First-principles data

crystal, space group, functional, optical reflectivity at a wavelength of 589 nm [%], n(589 nm), k (589 nm), k (193 nm)
Pd₉InSn₂, "P4/mmm, #123", r2SCAN, 70.07, 2.694, 4.728, 1.553